DFT results

We ran r2SCAN+rVV10 on Ca2GaSbSe5 [Cmc2_1, #36] and found that its principal EFG component Vzz at the Ga site is -3.18 ×10²¹ V/m², its asymmetry parameter of the electric field gradient at Ga is 0.46, its magnitude of e²qQ/h at the Ga site is 13.2 MHz, its frequency of the uppermost Ga NQR line is 6.80 MHz, its principal EFG component Vzz at the Sb site is -7.36 ×10²¹ V/m² and its asymmetry parameter of the electric field gradient at Sb is 0.27.
When C11H9BrO4 [P2_1, #4] is calculated with r2SCAN+rVV10, the principal EFG component Vzz at the Br site is 75.3 ×10²¹ V/m², the asymmetry parameter of the electric field gradient at Br is 0.15, the magnitude of e²qQ/h at the Br site is 562 MHz and the frequency of the uppermost Br NQR line is 282 MHz.
When Ca3FeN3 [P6_3/m, #176] is calculated with DFT (r2SCAN), the principal EFG component Vzz at the Ca site is 4.34 ×10²¹ V/m², the asymmetry parameter of the electric field gradient at Ca is 0.14, the magnitude of e²qQ/h at the Ca site is 4.28 MHz, the frequency of the uppermost Ca NQR line is 0.915 MHz, the principal EFG component Vzz at the Fe site is 1.69 ×10²¹ V/m² and the asymmetry parameter of the electric field gradient at Fe is 0.00.
We ran DFT (r2SCAN) on Mn2Al3Si [Fd-3m, #227] and found that its principal EFG component Vzz at the Mn site is -1.19 ×10²¹ V/m², its asymmetry parameter of the electric field gradient at Mn is 0.28, its magnitude of e²qQ/h at the Mn site is 9.47 MHz, its frequency of the uppermost Mn NQR line is 2.80 MHz, its principal EFG component Vzz at the Al site is -2.74 ×10²¹ V/m² and its asymmetry parameter of the electric field gradient at Al is 0.39.
When CaPd2SiAs [I4mm, #107] is calculated with DFT (r2SCAN), the principal EFG component Vzz at the Ca site is -0.18 ×10²¹ V/m², the asymmetry parameter of the electric field gradient at Ca is 0.00, the magnitude of e²qQ/h at the Ca site is 0.173 MHz, the frequency of the uppermost Ca NQR line is 0.037 MHz, the principal EFG component Vzz at the Si site is 1.33 ×10²¹ V/m² and the asymmetry parameter of the electric field gradient at Si is 0.00.
We ran r2SCAN+rVV10 on InGaThBr6 [P-31c, #163] and found that its principal EFG component Vzz at the Br site is -8.46 ×10²¹ V/m², its asymmetry parameter of the electric field gradient at Br is 0.43, its magnitude of e²qQ/h at the Br site is 63.2 MHz and its frequency of the uppermost Br NQR line is 32.6 MHz.
We ran DFT (r2SCAN) on Hf2Ga3 [P4/m, #83] and found that its principal EFG component Vzz at the Hf site is -12.8 ×10²¹ V/m², its asymmetry parameter of the electric field gradient at Hf is 0.56, its magnitude of e²qQ/h at the Hf site is 1043 MHz and its frequency of the uppermost Hf NQR line is 216 MHz.
We ran r2SCAN+rVV10 on Cs2Pd3ThS6 [Fmmm, #69] and found that its principal EFG component Vzz at the Th site is -8.63 ×10²¹ V/m², its asymmetry parameter of the electric field gradient at Th is 0.28, its magnitude of e²qQ/h at the Th site is 649 MHz and its frequency of the uppermost Th NQR line is 192 MHz.
We ran DFT (r2SCAN) on Sc4ZnIn3 [P4/mmm, #123] and found that its principal EFG component Vzz at the Zn site is 3.16 ×10²¹ V/m², its asymmetry parameter of the electric field gradient at Zn is 0.00, its magnitude of e²qQ/h at the Zn site is 9.31 MHz and its frequency of the uppermost Zn NQR line is 2.79 MHz.
We ran DFT (r2SCAN) on RbMgVO4 [F-43m, #216] and found that its principal EFG component Vzz at the Rb site is 0.00 ×10²¹ V/m², its principal EFG component Vzz at the Mg site is 0.00 ×10²¹ V/m², its principal EFG component Vzz at the V site is 0.00 ×10²¹ V/m², its principal EFG component Vzz at the O site is 1.90 ×10²¹ V/m², its asymmetry parameter of the electric field gradient at O is 0.00 and its magnitude of e²qQ/h at the O site is 1.18 MHz.
We ran DFT (r2SCAN) on LaRh2Ge2 [P4/nmm] and found that its principal EFG component Vzz at the La site is 3.17 ×10²¹ V/m², its asymmetry parameter of the electric field gradient at La is 0.00, its magnitude of e²qQ/h at the La site is 15.8 MHz and its frequency of the uppermost La NQR line is 3.39 MHz.
When PbVOF5 [Pbcm] is calculated with DFT (r2SCAN), the principal EFG component Vzz at the O site is -3.53 ×10²¹ V/m², the asymmetry parameter of the electric field gradient at O is 0.03, the magnitude of e²qQ/h at the O site is 2.18 MHz and the frequency of the uppermost O NQR line is 0.655 MHz.